{"compound": "NiSc", "space_group": "Pm-3m, no. 221", "method": "HSE06+D3", "unit cell volume [Å³]": 29.66, "number of atoms in the cell": 2, "volume per atom [Å³]": 14.83}
{"compound": "AuBiSn", "space_group": "R3, no. 146", "method": "GGA-PBEsol", "unit cell volume (hexagonal axes, 27 atoms) [Å³]": 709.9}
{"compound": "tokyoite (Ba2HMnO9V2)", "method": "r²SCAN+U", "unit cell volume (30 atoms) [Å³]": 410.7}
{"compound": "IrO4Ti", "space_group": "Pmmm, no. 47", "method": "r²SCAN", "unit cell volume [Å³]": 253.5, "number of atoms in the cell": 24}
{"compound": "OOsPPa", "space_group": "P4/nmm, no. 129", "method": "r²SCAN", "unit cell volume (Z = 2) [Å³]": 120.8}
{"compound": "BaLa2O5Pd", "space_group": "P4/mbm, no. 127", "method": "SevenNet-0 (machine-learned potential)", "unit cell volume (Z = 2) [Å³]": 287.3}
{"compound": "K3S3Si", "space_group": "C2/m, no. 12", "method": "HSE", "unit cell volume (28 atoms) [Å³]": 780.1, "volume per atom [Å³]": 27.86}
{"compound": "zirconium diselenide", "space_group": "P63/mmc, no. 194", "method": "DFT-LDA", "unit cell volume (6 atoms) [Å³]": 140.3}